formula; space group; theory; remark; result
Sc₆MgCo₂; Immm; r²SCAN; -; "single-crystal elastic constant C11 92.5 GPa; single-crystal elastic constant C12 43.8 GPa; single-crystal elastic constant C13 62.9 GPa; single-crystal elastic constant C22 94.9 GPa; single-crystal elastic constant C23 53.2 GPa; single-crystal elastic constant C33 86.3 GPa"
Ag3CuS2; P1; r²SCAN; -; "single-crystal elastic constant C24 4.2 GPa; single-crystal elastic constant C25 2.6 GPa; single-crystal elastic constant C26 -8.7 GPa; single-crystal elastic constant C34 2.9 GPa; single-crystal elastic constant C35 8.9 GPa; single-crystal elastic constant C36 -5.4 GPa"
Sr5Sb4; Cmce; r2SCAN+rVV10; -; "single-crystal elastic constant C11 70.9 GPa; single-crystal elastic constant C12 16.5 GPa; single-crystal elastic constant C13 16.7 GPa; single-crystal elastic constant C22 72.2 GPa; single-crystal elastic constant C23 24.0 GPa; single-crystal elastic constant C33 71.1 GPa"
Ta₄Al₃; P6/mmm; r²SCAN; -; "single-crystal elastic constant C11 330 GPa; single-crystal elastic constant C12 114 GPa; single-crystal elastic constant C13 98.6 GPa; single-crystal elastic constant C33 365 GPa; single-crystal elastic constant C44 77.2 GPa"
Sc(OH)Br₂·5H₂O; P1̄; r2SCAN+rVV10; -; "single-crystal elastic constant C11 23.8 GPa; single-crystal elastic constant C12 15.2 GPa; single-crystal elastic constant C13 23.2 GPa; single-crystal elastic constant C22 44.1 GPa; single-crystal elastic constant C23 24.8 GPa; single-crystal elastic constant C33 46.9 GPa"
NaLi2AsO4; Pmn21; r²SCAN; -; "single-crystal elastic constant C44 20.2 GPa; single-crystal elastic constant C55 46.9 GPa; single-crystal elastic constant C66 48.7 GPa"
Ca3Au4Ga7; C2/m; r²SCAN; -; single-crystal elastic constant C46 -9.0 GPa
C₁₅H₉BrN₂O; P1̄; r2SCAN+rVV10; -; "single-crystal elastic constant C11 17.7 GPa; single-crystal elastic constant C12 8.1 GPa; single-crystal elastic constant C13 13.5 GPa; single-crystal elastic constant C22 16.9 GPa; single-crystal elastic constant C23 14.1 GPa; single-crystal elastic constant C33 28.0 GPa"
MgTaPt₂; P4/mmm; r²SCAN; -; "single-crystal elastic constant C11 348 GPa; single-crystal elastic constant C12 80.4 GPa; single-crystal elastic constant C13 126 GPa; single-crystal elastic constant C33 249 GPa; single-crystal elastic constant C44 118 GPa; single-crystal elastic constant C66 65.9 GPa"
CsBS₃O₁₁; P2₁/c; r²SCAN; -; single-crystal elastic constant C46 -0.3 GPa
In₄Bi₅; C2/m; r2SCAN+rVV10; -; "single-crystal elastic constant C11 55.4 GPa; single-crystal elastic constant C12 51.7 GPa; single-crystal elastic constant C13 33.3 GPa; single-crystal elastic constant C22 65.9 GPa; single-crystal elastic constant C23 26.9 GPa; single-crystal elastic constant C33 80.6 GPa"
Ba₃Rh₄Ga₄; I4̄3m; r²SCAN; -; "single-crystal elastic constant C11 118 GPa; single-crystal elastic constant C12 62.2 GPa; single-crystal elastic constant C44 28.5 GPa"
CuPdO3; Cmmm; r²SCAN; elastically unstable; "single-crystal elastic constant C11 296 GPa; single-crystal elastic constant C12 140 GPa; single-crystal elastic constant C13 123 GPa; single-crystal elastic constant C22 379 GPa; single-crystal elastic constant C23 161 GPa; single-crystal elastic constant C33 318 GPa"
Sr₃Ca₂Al₅Sn; P6̄m2; r²SCAN; -; "single-crystal elastic constant C11 74.5 GPa; single-crystal elastic constant C12 23.4 GPa; single-crystal elastic constant C13 22.0 GPa; single-crystal elastic constant C33 80.7 GPa; single-crystal elastic constant C44 19.3 GPa"
ZrPd₄Zn₃; R3̄m; r²SCAN; -; "single-crystal elastic constant C11 220 GPa; single-crystal elastic constant C12 130 GPa; single-crystal elastic constant C13 111 GPa; single-crystal elastic constant C33 246 GPa; single-crystal elastic constant C44 18.1 GPa; single-crystal elastic constant C14 -25.5 GPa"
TbB₁₂ (terbium dodecaboride); Fm3̄m; r²SCAN; -; "single-crystal elastic constant C11 448 GPa; single-crystal elastic constant C12 113 GPa; single-crystal elastic constant C44 251 GPa"
Nb₈O₃(PO₄)(P₂O₇)₇; P1; r²SCAN; -; "single-crystal elastic constant C44 45.6 GPa; single-crystal elastic constant C55 45.3 GPa; single-crystal elastic constant C66 39.0 GPa; single-crystal elastic constant C14 -8.3 GPa; single-crystal elastic constant C15 1.7 GPa; single-crystal elastic constant C16 -8.7 GPa"
SrIr₃B₂; P6/mmm; r²SCAN; -; "single-crystal elastic constant C11 417 GPa; single-crystal elastic constant C12 148 GPa; single-crystal elastic constant C13 126 GPa; single-crystal elastic constant C33 480 GPa; single-crystal elastic constant C44 128 GPa"
MgIr₂Zn₃Si₂; P3m1; r²SCAN; -; "single-crystal elastic constant C11 306 GPa; single-crystal elastic constant C12 169 GPa; single-crystal elastic constant C13 56.1 GPa; single-crystal elastic constant C33 234 GPa; single-crystal elastic constant C44 63.1 GPa; single-crystal elastic constant C14 -4.8 GPa"
La₆AsTe₅; C2/m; r2SCAN+rVV10; -; "single-crystal elastic constant C44 50.8 GPa; single-crystal elastic constant C55 50.4 GPa; single-crystal elastic constant C66 32.7 GPa; single-crystal elastic constant C15 -24.7 GPa; single-crystal elastic constant C25 25.1 GPa; single-crystal elastic constant C35 0.1 GPa"
SrPt₂O₄; P1̄; r²SCAN; -; "single-crystal elastic constant C45 11.1 GPa; single-crystal elastic constant C46 3.6 GPa; single-crystal elastic constant C56 5.7 GPa"
La₃YSb₄; Cmmm; r2SCAN+rVV10; -; "single-crystal elastic constant C11 102 GPa; single-crystal elastic constant C12 16.6 GPa; single-crystal elastic constant C13 57.3 GPa; single-crystal elastic constant C22 144 GPa; single-crystal elastic constant C23 16.5 GPa; single-crystal elastic constant C33 103 GPa"
Sr₂LaWO₆; C2/m; r2SCAN+U; -; "single-crystal elastic constant C11 208 GPa; single-crystal elastic constant C12 74.3 GPa; single-crystal elastic constant C13 105 GPa; single-crystal elastic constant C22 198 GPa; single-crystal elastic constant C23 109 GPa; single-crystal elastic constant C33 213 GPa"
BiNi₂FeO₆; R3; r2SCAN+U; -; single-crystal elastic constant C15 -6.4 GPa